DFT results

FeAlSn in I4mm (+2.25% biaxial strain in the (001) plane) was studied in LAK (remark: doubtful), where its mean in-plane stress, positive in tension equals 1.092 GPa.
Ca<sub>3</sub>Au<sub>2</sub>AgTl<sub>3</sub> in P-62m ((0001) plane strained biaxially by -1.5%) was studied in r2SCAN, where its mean in-plane stress, positive in tension equals -1.416 GPa.